DFT results

Task: estimate the r2SCAN meta-GGA result for InGaPSb (Pmm2).
Answer: volume of the unit cell 108.7 Å³, number of atoms in the cell 4 and volume per atom 27.17 Å³